Task: estimate the r2SCAN+rVV10 with HSE06 band edges result for I on Te's site in InGeTe3 in P-31m.
Answer: trap level E_t − E_v (1+/0) 1.04 eV and trap depth E_c − E_t (1+/0) 0.01 eV

Q: What does HSE give for a Tb vacancy (V_Tb) in Ho3 S6 Tb1 in P21/m (remark: 4f levels left out)?
A: The trap level E_t − E_v (1+/1-) is 0.72 eV, the trap depth E_c − E_t (1+/1-) is 1.17 eV, the trap level E_t − E_v (1-/3-) is 1.04 eV and the trap depth E_c − E_t (1-/3-) is 0.85 eV.

Q: What does HSE give for an Al dopant on a Sn site (Al_Sn) in Cd1 P1 Sb1 Sn1 in Cc?
A: The trap level E_t − E_v (0/1-) is 0.02 eV and the trap depth E_c − E_t (0/1-) is 0.57 eV.

Task: estimate the HSE result for C on Si's site next to Mg on Si's site in 4H-SiC in P63mc.
Answer: trap level E_t − E_v (1+/0) 0.32 eV, trap depth E_c − E_t (1+/0) 2.82 eV, trap level E_t − E_v (0/1-) 0.70 eV, trap depth E_c − E_t (0/1-) 2.44 eV, trap level E_t − E_v (1-/2-) 1.52 eV and trap depth E_c − E_t (1-/2-) 1.62 eV

Q: What does HSE give for an O vacancy (V_O) in B-type Y2O3 (4i site at (0.03, 0, 0.66)) (remark: further charges may be stable)?
A: The trap level E_t − E_v (2+/1+) is 3.77 eV, the trap depth E_c − E_t (2+/1+) is 1.84 eV, the trap level E_t − E_v (1+/0) is 4.30 eV, the trap depth E_c − E_t (1+/0) is 1.30 eV, the trap level E_t − E_v (0/1-) is 5.19 eV and the trap depth E_c − E_t (0/1-) is 0.42 eV.

Task: estimate the r²SCAN result for Al on Ti's site next to Mg on Ti's site in rutile TiO2 in P42/mnm (remark: sensitive to the host's soft mode).
Answer: trap level E_t − E_v (0/3-) -0.21 eV

Q: What does r2SCAN+rVV10 with HSE06 band edges give for a S vacancy (V_S) in Cd1 Hg2 S3 in Cc (4a (0.37, 0.42, 0.12)) (remark: further charges may be stable)?
A: The trap level E_t − E_v (2+/0) is 0.74 eV and the trap depth E_c − E_t (2+/0) is 0.21 eV.

Q: What does HSE give for a Nb vacancy (V_Nb) in La1 Nb7 O12 in P21/c (Wyck. 4e, frac. coords [0.16, 0.13, 0.62])?
A: The trap level E_t − E_v (1-/2-) is 0.86 eV, the trap depth E_c − E_t (1-/2-) is 0.34 eV, the trap level E_t − E_v (2-/3-) is 1.05 eV and the trap depth E_c − E_t (2-/3-) is 0.15 eV.

Task: estimate the r2SCAN with HSE06 band edges result for a H interstitial defect (H_i) in Co1 Ge1 Te1 in Pbca.
Answer: trap level E_t − E_v (1+/0) 0.78 eV and trap depth E_c − E_t (1+/0) 0.01 eV

Task: estimate the HSE result for a C vacancy (V_C) in rhombohedral Al4C3 (Wyckoff 6c, x = 0, y = 0, z = 0.22) (remark: further charges may be stable).
Answer: trap level E_t − E_v (2+/1+) 1.55 eV, trap depth E_c − E_t (2+/1+) 0.61 eV, trap level E_t − E_v (1+/0) 1.82 eV and trap depth E_c − E_t (1+/0) 0.34 eV

Task: estimate the HSE result for Se vacancy in trigonal Se in P3121 (remark: From another starting structure this defect rearranged the whole cell, so a lower form exists, its energies are upper limits, and its levels may be wrong).
Answer: trap level E_t − E_v (1-/2-) 1.20 eV and trap depth E_c − E_t (1-/2-) 0.37 eV

Task: estimate the r2SCAN with HSE06 band edges result for a Gd dopant on a Na site (Gd_Na) in B1 Na3 P2 in P21/c (Wyck. 4e, frac. coords [0.24, 0.07, 0.98]) (remark: 4f levels left out).
Answer: trap level E_t − E_v (2+/1+) 1.21 eV, trap depth E_c − E_t (2+/1+) 1.40 eV, trap level E_t − E_v (1+/0) 1.71 eV, trap depth E_c − E_t (1+/0) 0.90 eV and trap level E_t − E_v (0/1-) 2.28 eV

Task: estimate the DD-RSH-CAM result for a Mg dopant on an Y site (Mg_Y) in La3 O6 Y1 in R-3 (3a (0, 0, 0)).
Answer: trap level E_t − E_v (1+/1-) 2.05 eV and trap depth E_c − E_t (1+/1-) 4.65 eV

Q: What does DD-RSH-CAM give for a Sn dopant on an In site (Sn_In) in Ga1 In1 O4 Zn1 in Cmcm?
A: The trap level E_t − E_v (1+/0) is 4.06 eV and the trap depth E_c − E_t (1+/0) is 0.02 eV.

Task: estimate the HSE result for a H interstitial defect (H_i) in As1 In1 Se3 in C2/m (remark: further charges may be stable).
Answer: trap level E_t − E_v (1+/1-) 0.73 eV and trap depth E_c − E_t (1+/1-) 0.14 eV

Q: What does DD-RSH-CAM give for a Ca vacancy (V_Ca) in Ca1 O6 Y2 Zr1 in R3?
A: The trap level E_t − E_v (4+/3+) is 0.68 eV, the trap depth E_c − E_t (4+/3+) is 6.90 eV, the trap level E_t − E_v (1-/2-) is 2.59 eV and the trap depth E_c − E_t (1-/2-) is 4.99 eV.

Q: What does HSE give for a S vacancy (V_S) in Pt2 Rb1 S3 in R-3m?
A: The trap level E_t − E_v (1-/2-) is 2.17 eV and the trap depth E_c − E_t (1-/2-) is 0.00 eV.

Q: What does DD-RSH-CAM give for a C vacancy (V_C) in Al2 C1 S1 in P-4m2?
A: The trap level E_t − E_v (4+/2+) is 0.38 eV and the trap depth E_c − E_t (4+/2+) is 1.15 eV.

Task: estimate the r2SCAN with HSE06 band edges result for a Te vacancy (V_Te) in ordered ZnTe0.2Se0.8 in I-4m2.
Answer: trap level E_t − E_v (2+/0) 0.99 eV and trap depth E_c − E_t (2+/0) 1.08 eV

Task: estimate the r2SCAN+rVV10 with HSE06 band edges result for a Pb vacancy (V_Pb) in Pb1 Se1 in Cmcm (remark: further charges may be stable).
Answer: trap level E_t − E_v (2+/2-) 0.29 eV and trap depth E_c − E_t (2+/2-) 1.04 eV

Q: What does HSE give for a native Al interstitial (Al_i) in non-crystalline Al42.86O42.86N14.29 (mean of the individual site values) (remark: this method failed its lab check in oxides; a learned potential made the glass)?
A: The trap level E_t − E_v (3+/2+) is 3.13 eV, the trap depth E_c − E_t (3+/2+) is 1.44 eV, the trap level E_t − E_v (2+/1+) is 2.85 eV, the trap depth E_c − E_t (2+/1+) is 1.72 eV, the trap level E_t − E_v (3+/1+) is 2.99 eV and the trap depth E_c − E_t (3+/1+) is 1.58 eV.

Q: What does DD-RSH-CAM give for an Al antisite on the Ca site (Al_Ca) in Al1 Ca3 P3 in Pnma (Wyckoff 4c, x = 0.27, y = 0.25, z = 0.29)?
A: The trap level E_t − E_v (1+/0) is 1.71 eV and the trap depth E_c − E_t (1+/0) is 0.02 eV.

Task: estimate the DD-RSH-CAM result for S vacancy in Ag2InBS4 in I-4.
Answer: trap level E_t − E_v (2+/0) 0.80 eV and trap depth E_c − E_t (2+/0) 1.72 eV

Q: What does r2SCAN with HSE06 band edges give for a F dopant on an O site (F_O) in ordered inverse spinel Zn2SnO4 in P4122 (Wyckoff position 8d at (0.01, 0.26, 0.76))?
A: The trap level E_t − E_v (1+/0) is 3.23 eV and the trap depth E_c − E_t (1+/0) is 0.03 eV.

Task: estimate the HSE result for a Br interstitial defect (Br_i) in non-crystalline Si33.33O66.67 (mean of the individual site values) (remark: this method failed its lab check; a learned potential made the glass; HSE06 spreads holes too much in silica).
Answer: trap level E_t − E_v (1+/0) 1.79 eV, trap depth E_c − E_t (1+/0) 5.70 eV, trap level E_t − E_v (0/1-) 3.98 eV and trap depth E_c − E_t (0/1-) 3.51 eV

Task: estimate the r2SCAN with HSE06 band edges result for interstitial Y in Y3Ga5O12 in Ia-3d.
Answer: trap level E_t − E_v (1+/0) 5.32 eV and trap depth E_c − E_t (1+/0) 0.03 eV

Q: What does r2SCAN+rVV10 with HSE06 band edges give for a H interstitial defect (H_i) in As2 Ba1 in Pc (remark: further charges may be stable)?
A: The trap level E_t − E_v (1+/1-) is 0.74 eV and the trap depth E_c − E_t (1+/1-) is 0.08 eV.

Task: estimate the HSE result for Ho on Ca's site in Ba3CaSi2 in Ibam (remark: further charges may be stable; 4f levels left out).
Answer: trap level E_t − E_v (1+/0) 0.34 eV and trap depth E_c − E_t (1+/0) 0.00 eV

Q: What does r2SCAN+rVV10 with HSE06 band edges give for a native Ca interstitial (Ca_i) in As6 Ca8 Sr1 in R-3 (remark: further charges may be stable)?
A: The trap level E_t − E_v (2+/1+) is 1.81 eV, the trap depth E_c − E_t (2+/1+) is 0.24 eV, the trap level E_t − E_v (1+/0) is 1.99 eV and the trap depth E_c − E_t (1+/0) is 0.06 eV.

Q: What does HSE give for Zn vacancy in HgZn3Te4 in Pmn21 (site 2a at 0 0.83 0.5) (remark: further charges may be stable)?
A: The trap level E_t − E_v (0/2-) is 0.49 eV and the trap depth E_c − E_t (0/2-) is 1.16 eV.

Task: estimate the r2SCAN+rVV10 with HSE06 band edges result for a Te dopant on a Sb site (Te_Sb) in Al1 Sb3 Sr3 in Cmce (16g (0.16, 0.21, 0.62)) (remark: further charges may be stable).
Answer: trap level E_t − E_v (1+/0) 1.00 eV and trap depth E_c − E_t (1+/0) 0.02 eV

Q: What does HSE give for a native Ta interstitial (Ta_i) in Mg1 O6 Ta2 in Pbcn (remark: further charges may be stable)?
A: The trap level E_t − E_v (2-/3-) is 5.22 eV and the trap depth E_c − E_t (2-/3-) is 0.53 eV.